crystal	space group	method	result
trigonal CaMn2P2	P-3m1, trigonal	r²SCAN	Vzz(Ca) -0.52 ×10²¹ V/m²; ηQ(Ca) 0.04; unsigned quadrupole coupling constant (QCC) of Ca 0.513 MHz; highest Ca NQR frequency 0.110 MHz; Vzz(Mn) 0.79 ×10²¹ V/m²; ηQ(Mn) 0.91
monoclinic Ti4Ta2Ga3C3	C2/c, monoclinic	r²SCAN	Vzz(Ta) 9.71 ×10²¹ V/m²; ηQ(Ta) 0.15; unsigned quadrupole coupling constant (QCC) of Ta 744 MHz; highest Ta NQR frequency 159 MHz
triclinic AgIBr	P-1, triclinic	r2SCAN+rVV10	Vzz(Ag) 4.04 ×10²¹ V/m²; ηQ(Ag) 0.58; Vzz(I) 119 ×10²¹ V/m²; ηQ(I) 0.20; unsigned quadrupole coupling constant (QCC) of I 1980 MHz; highest I NQR frequency 589 MHz
tetragonal Lu2CuO4	I4/mmm, tetragonal	r2SCAN+U	Vzz(Lu) 9.52 ×10²¹ V/m²; ηQ(Lu) 0.00; unsigned quadrupole coupling constant (QCC) of Lu 803 MHz; highest Lu NQR frequency 172 MHz; Vzz(Cu) -3.42 ×10²¹ V/m²; ηQ(Cu) 0.00
monoclinic LiTlZnCl4	P21/m, monoclinic	r2SCAN+rVV10	Vzz(Zn) 2.89 ×10²¹ V/m²; ηQ(Zn) 0.75; unsigned quadrupole coupling constant (QCC) of Zn 8.54 MHz; highest Zn NQR frequency 2.35 MHz
orthorhombic CrAlGe	Fdd2, orthorhombic	r²SCAN	Vzz(Cr) 1.46 ×10²¹ V/m²; ηQ(Cr) 0.89; unsigned quadrupole coupling constant (QCC) of Cr 5.29 MHz; highest Cr NQR frequency 2.97 MHz; Vzz(Al) -1.67 ×10²¹ V/m²; ηQ(Al) 0.54
hexagonal SrLuSi4N7	P63mc, hexagonal	r²SCAN	Vzz(Sr) -0.014 ×10²¹ V/m²; ηQ(Sr) 0.00; unsigned quadrupole coupling constant (QCC) of Sr 0.101 MHz; highest Sr NQR frequency 0.017 MHz; Vzz(Lu) -2.38 ×10²¹ V/m²; ηQ(Lu) 0.00
triclinic Bi6ScNb3O18	P1, triclinic	r²SCAN	Vzz(Sc) 2.22 ×10²¹ V/m²; ηQ(Sc) 0.79; unsigned quadrupole coupling constant (QCC) of Sc 11.8 MHz; highest Sc NQR frequency 2.36 MHz
monoclinic C6H13Cl2NO5	P21, monoclinic	r2SCAN+rVV10	Vzz(N) 2.37 ×10²¹ V/m²; ηQ(N) 0.09; unsigned quadrupole coupling constant (QCC) of N 1.17 MHz; highest N NQR frequency 0.906 MHz
triclinic TlPu3O9	P-1, triclinic	r2SCAN+U	Vzz(Tl) -15.1 ×10²¹ V/m²; ηQ(Tl) 0.26
cubic Ca3Pd4Ga4	I-43m, cubic	r²SCAN	Vzz(Ca) -5.52 ×10²¹ V/m²; ηQ(Ca) 0.00; unsigned quadrupole coupling constant (QCC) of Ca 5.45 MHz; highest Ca NQR frequency 1.17 MHz; Vzz(Pd) -1.51 ×10²¹ V/m²; ηQ(Pd) 0.00
orthorhombic Y2CoPtAl4	Amm2, orthorhombic	r²SCAN	Vzz(Co) -1.67 ×10²¹ V/m²; ηQ(Co) 0.19; unsigned quadrupole coupling constant (QCC) of Co 16.9 MHz; highest Co NQR frequency 3.62 MHz